At the r2SCAN level, orthorhombic Hf4GeC2 [No. 63] shows an elongation of the crystal's equilibrium form of 1.11, a flatness of the minimum-surface-energy crystal shape of 1.03, an area fraction of the dominant facet family in the Wulff shape of 54 %, an average surface energy γ_avg of the Wulff particle of 1.99 J/m^2, an energy of formation of a 5 nm nanocrystal of -0.634 eV per atom and a sphericity (Wulff construction) of 0.89.
At the r2SCAN+rVV10 level, monoclinic BiRuSe [No. 14] shows an elongation of the crystal's equilibrium form of 1.03, a flatness of the minimum-surface-energy crystal shape of 1.03, an area fraction of the dominant facet family in the Wulff shape of 19 %, an average surface energy γ_avg of the Wulff particle of 1.26 J/m^2, an energy of formation of a 5 nm nanocrystal of -0.107 eV per atom and a sphericity (Wulff construction) of 0.94.
According to r2SCAN+rVV10, orthorhombic Sc3Zr6Ga2Ge6Te [No. 62] has an elongation of the crystal's equilibrium form of 1.17, a flatness of the minimum-surface-energy crystal shape of 1.82, an area fraction of the dominant facet family in the Wulff shape of 44 %, an average surface energy γ_avg of the Wulff particle of 1.21 J/m^2, an energy of formation of a 5 nm nanocrystal of -0.668 eV per atom and a sphericity (Wulff construction) of 0.83.
At the r2SCAN level, monoclinic Zr3C2 [No. 12] shows an elongation of the crystal's equilibrium form of 1.1, a flatness of the minimum-surface-energy crystal shape of 1.021, an area fraction of the dominant facet family in the Wulff shape of 32 %, an average surface energy γ_avg of the Wulff particle of 1.87 J/m^2, an energy of formation of a 5 nm nanocrystal of -0.576 eV per atom and a sphericity (Wulff construction) of 0.86.
According to r2SCAN+rVV10, Sb4AsTe7 [P-3m1] has an elongation of the crystal's equilibrium form of 1, a flatness of the minimum-surface-energy crystal shape of 1.755, an area fraction of the dominant facet family in the Wulff shape of 38 %, an average surface energy γ_avg of the Wulff particle of 0.27 J/m^2, an energy of formation of a 5 nm nanocrystal of 0.011 eV per atom and a sphericity (Wulff construction) of 0.88.
According to r2SCAN+rVV10, tetragonal BiIn2Te4 [No. 87] (remark: with most of the surface rearranged) has an elongation of the crystal's equilibrium form of 1.26, a flatness of the minimum-surface-energy crystal shape of 1, an average surface energy γ_avg of the Wulff particle of 0.34 J/m^2, an energy of formation of a 5 nm nanocrystal of -0.200 eV per atom and a sphericity (Wulff construction) of 0.94.
At the r2SCAN+rVV10 level, monoclinic Cu2HgSnTeSe3 [No. 8] shows an elongation of the crystal's equilibrium form of 1.03, a flatness of the minimum-surface-energy crystal shape of 1.14, an average surface energy γ_avg of the Wulff particle of 0.474 J/m^2, an energy of formation of a 5 nm nanocrystal of -0.176 eV per atom and a sphericity (Wulff construction) of 0.95.